At the DFT-r2SCAN level, GeSi15 (P-1) shows a volume of the conventional unit cell (32 atoms) of 649.9 Å³.
According to PET-OMat-S (machine-learned potential), SnZn3Te4 (P4/mmm, No. 123) has a unit cell volume of 211.4 Å³ and a number of formula units Z of 1.
At the DFT-PBEsol level, LiBa2CuO4 (P4/mmm, No. 123) shows a conventional cell volume of 118.9 Å³, a number of formula units Z of 1 and a volume per atom of 14.86 Å³.
At the DFT-r2SCAN level, YbZnSn (P63mc, No. 186) shows a conventional cell volume of 136.6 Å³ and a number of formula units Z of 2.
At the DFT-PBEsol level, Pt3Pd5 (Cmm2, No. 35) shows a cell volume V of 234.8 Å³ and a number of atoms in the cell of 16.
At the r²SCAN+rVV10 level, Ca7Sb3ON (Cmcm, No. 63) shows a cell volume V of 1160 Å³ and a number of atoms in the cell of 48.
According to r²SCAN+rVV10, AgGeF3 (P3, No. 143) has a unit cell volume (Z = 15) of 1050 Å³.
At the DFT-r2SCAN level, TaMo3 (Fm-3m, No. 225) shows a cell volume (16 atoms) of 257.8 Å³.
According to DFT-PBEsol, Cu2MgGeS2Te2 (Fmm2, No. 42) has a volume of the conventional unit cell (32 atoms) of 732.4 Å³ and a volume per atom of 22.89 Å³.
According to r²SCAN+D3(BJ), SrZn3S4 (P4/mmm) has a cell volume of 154.3 Å³ and a number of atoms in the cell of 8.
At the MACE-MPA-0+D3(BJ) (machine-learned potential) level, Pb2ZrTiO6 (P4/mmm) shows a volume of the unit cell (10 atoms) of 135.3 Å³.
According to DFT-r2SCAN, CSi7 (I-42m, No. 121) has a cell volume of 274.1 Å³, a number of formula units Z of 2 and a volume per atom of 17.13 Å³.